formula; space group; method; volume per atom [A^3/atom]
PbGe2Si5; I-42m, #121; HSE06; 22.7